Calculations on YZn2Si2 (I4/mmm) with r2SCAN yield an yttrium 4d occupation number per atom of 2.4, an yttrium 4d band centre (filled states only, Fermi level at zero) of -3.06 eV, a zinc 3d occupation number per atom of 9.9, a zinc 3d band centre (filled states only, Fermi level at zero) of -8.30 eV, a silicon 3p occupation number per atom of 3.5 and a silicon 3p band centre (filled states only, Fermi level at zero) of -4.11 eV. With r2SCAN, we obtain for Y10RuIn3 (P63/mmc) an yttrium 4d occupation number per atom of 2.0, an yttrium 4d band centre (filled states only, Fermi level at zero) of -1.33 eV, a ruthenium 4d occupation number per atom of 7.5, a ruthenium 4d band centre (filled states only, Fermi level at zero) of -2.22 eV, an indium 5s occupation number per atom of 1.2 and an indium 5s band centre (filled states only, Fermi level at zero) of -5.79 eV. Calculations on HfGaAl (Imma) with r2SCAN yield a hafnium 5d occupation number per atom of 3.2, a hafnium 5d band centre (filled states only, Fermi level at zero) of -2.14 eV, a gallium 4s occupation number per atom of 0.9, a gallium 4s band centre (filled states only, Fermi level at zero) of -7.67 eV, a gallium 4p occupation number per atom of 2.3 and a gallium 4p band centre (filled states only, Fermi level at zero) of -4.36 eV. Calculations on Rb3KMo2O8 (P-3m1) with r2SCAN yield a rubidium 4p occupation number per atom of 6.0, an occupied Rb 4p band center relative to the valence band maximum of -8.43 eV, a potassium 3p occupation number per atom of 6.0, an occupied K 3p band center relative to the valence band maximum of -10.44 eV, a molybdenum 4d occupation number per atom of 3.5 and an occupied Mo 4d band center relative to the valence band maximum of -2.91 eV. Calculations on LaZn3 (Pmmn) with r2SCAN yield a lanthanum 5d occupation number per atom of 2.8, a lanthanum 5d band centre (filled states only, Fermi level at zero) of -1.56 eV, a lanthanum 4f occupation number per atom of 0.1, a lanthanum 4f band centre (filled states only, Fermi level at zero) of -1.29 eV, a zinc 3d occupation number per atom of 10 and a zinc 3d band centre (filled states only, Fermi level at zero) of -7.38 eV. Calculations on HfMoMn (Imma) with r2SCAN yield a hafnium 5d occupation number per atom of 3.0, a hafnium 5d band centre (filled states only, Fermi level at zero) of -1.93 eV, a molybdenum 4d occupation number per atom of 5.4, a molybdenum 4d band centre (filled states only, Fermi level at zero) of -2.42 eV, a manganese 3d occupation number per atom of 5.7 and a manganese 3d band centre (filled states only, Fermi level at zero) of -2.23 eV. Calculations on Sr2RhF8 (C2/m) with r2SCAN yield a rhodium 4d occupation number per atom of 6.6, an occupied Rh 4d band center relative to the valence band maximum of -3.36 eV, a fluorine 2p occupation number per atom of 5.6 and an occupied F 2p band center relative to the valence band maximum of -3.20 eV. With r2SCAN, we obtain for BaIrO4 (P-1) a barium 5p occupation number per atom of 5.9, an occupied Ba 5p band center relative to the valence band maximum of -11.62 eV, an iridium 5d occupation number per atom of 6.1, an occupied Ir 5d band center relative to the valence band maximum of -5.09 eV, an oxygen 2p occupation number per atom of 4.9 and an occupied O 2p band center relative to the valence band maximum of -3.57 eV. With r²SCAN+rVV10, we obtain for C14H14F3NO2 (P-1) a nitrogen 2p occupation number per atom of 3.3, an occupied N 2p band center relative to the valence band maximum of -5.02 eV, a fluorine 2p occupation number per atom of 5.1 and an occupied F 2p band center relative to the valence band maximum of -6.25 eV. Calculations on CoNiCuGa (F-43m) with r2SCAN yield a cobalt 3d occupation number per atom of 7.8, a cobalt 3d band centre (filled states only, Fermi level at zero) of -2.36 eV, a nickel 3d occupation number per atom of 8.9, a nickel 3d band centre (filled states only, Fermi level at zero) of -1.91 eV, a copper 3d occupation number per atom of 9.7 and a copper 3d band centre (filled states only, Fermi level at zero) of -3.22 eV. With r²SCAN+rVV10, we obtain for C9H11Cl3N6Pt (P21/m) a platinum 5d occupation number per atom of 7.9, an occupied Pt 5d band center relative to the valence band maximum of -3.89 eV, a carbon 2p occupation number per atom of 2.8, an occupied C 2p band center relative to the valence band maximum of -4.36 eV, a nitrogen 2p occupation number per atom of 3.3 and an occupied N 2p band center relative to the valence band maximum of -5.15 eV. With r2SCAN, we obtain for Ti2MoAl3 (Cmmm) a titanium 3d occupation number per atom of 3.0, a titanium 3d band centre (filled states only, Fermi level at zero) of -1.67 eV, a molybdenum 4d occupation number per atom of 5.5, a molybdenum 4d band centre (filled states only, Fermi level at zero) of -2.23 eV, an aluminum 3p occupation number per atom of 2.3 and an aluminum 3p band centre (filled states only, Fermi level at zero) of -3.41 eV. Calculations on Sc2Ni3Si2 (Pbam) with r2SCAN yield a scandium 3d occupation number per atom of 2.0, a scandium 3d band centre (filled states only, Fermi level at zero) of -2.22 eV, a nickel 3d occupation number per atom of 8.8, a nickel 3d band centre (filled states only, Fermi level at zero) of -2.25 eV, a silicon 3p occupation number per atom of 3.2 and a silicon 3p band centre (filled states only, Fermi level at zero) of -3.79 eV. With r2SCAN, we obtain for MgMnSn4 (I4/mcm) a manganese 3d occupation number per atom of 5.7, a manganese 3d band centre (filled states only, Fermi level at zero) of -2.81 eV, a tin 5s occupation number per atom of 1.6, a tin 5s band centre (filled states only, Fermi level at zero) of -6.95 eV, a tin 5p occupation number per atom of 2.8 and a tin 5p band centre (filled states only, Fermi level at zero) of -3.07 eV. Calculations on CsAgCrCl6 (C2) with r²SCAN+U+rVV10 yield a cesium 5p occupation number per atom of 6.0, an occupied Cs 5p band center relative to the valence band maximum of -6.73 eV, a silver 4d occupation number per atom of 9.5, an occupied Ag 4d band center relative to the valence band maximum of -3.01 eV, a chromium 3d occupation number per atom of 4.4 and an occupied Cr 3d band center relative to the valence band maximum of -2.36 eV. Calculations on Pd2AgGa8 (C2/m) with r2SCAN yield a gallium 4p occupation number per atom of 1.9 and a gallium 4p band centre (filled states only, Fermi level at zero) of -4.02 eV. Calculations on FeTiSbO6 (P-31c) with r²SCAN+U yield an antimony 5p occupation number per atom of 1.0, an occupied Sb 5p band center relative to the valence band maximum of -4.63 eV, an oxygen 2p occupation number per atom of 5.0 and an occupied O 2p band center relative to the valence band maximum of -2.47 eV. With r2SCAN, we obtain for Zr5NiSb9 (P4/n) an antimony 5p occupation number per atom of 3.5 and an antimony 5p band centre (filled states only, Fermi level at zero) of -3.06 eV. With r²SCAN+rVV10, we obtain for FrInBr3 (P-3) an indium 5s occupation number per atom of 1.1, an occupied In 5s band center relative to the valence band maximum of -4.46 eV, an indium 5p occupation number per atom of 1.5, a bromine 4p occupation number per atom of 5.5 and an occupied Br 4p band center relative to the valence band maximum of -1.36 eV. Calculations on Cs2Zn3I8 (Cm) with r²SCAN+rVV10 yield a cesium 5p occupation number per atom of 6.0, an occupied Cs 5p band center relative to the valence band maximum of -7.37 eV, a zinc 3d occupation number per atom of 10, an occupied Zn 3d band center relative to the valence band maximum of -6.20 eV, an iodine 5p occupation number per atom of 5.6 and an occupied I 5p band center relative to the valence band maximum of -1.40 eV. With r²SCAN+rVV10, we obtain for (H3O)Ag(HSO4)2 (P21/c) a silver 4d occupation number per atom of 10, an occupied Ag 4d band center relative to the valence band maximum of -0.65 eV, a hydrogen 1s occupation number per atom of 0.4, an occupied H 1s band center relative to the valence band maximum of -9.56 eV, a sulfur 3p occupation number per atom of 1.3 and an occupied S 3p band center relative to the valence band maximum of -7.45 eV. Calculations on Rh2Ir9Pt (P4/mmm) with r2SCAN yield a rhodium 4d occupation number per atom of 8.1, a rhodium 4d band centre (filled states only, Fermi level at zero) of -3.65 eV, an iridium 5d occupation number per atom of 7.8, an iridium 5d band centre (filled states only, Fermi level at zero) of -3.80 eV, a platinum 5d occupation number per atom of 8.8 and a platinum 5d band centre (filled states only, Fermi level at zero) of -4.62 eV. Calculations on LaPdGe2 (Cmcm) with r2SCAN yield a germanium 4s occupation number per atom of 1.4, a germanium 4s band centre (filled states only, Fermi level at zero) of -8.66 eV, a germanium 4p occupation number per atom of 2.7 and a germanium 4p band centre (filled states only, Fermi level at zero) of -2.97 eV. Calculations on BaBi2CoO2(PO4)2 (P21/c) with r²SCAN+U yield a cobalt 3d occupation number per atom of 7.2, an occupied Co 3d band center relative to the valence band maximum of -2.41 eV, a phosphorus 3p occupation number per atom of 1.0, an occupied P 3p band center relative to the valence band maximum of -5.44 eV, an oxygen 2p occupation number per atom of 5.1 and an occupied O 2p band center relative to the valence band maximum of -3.16 eV.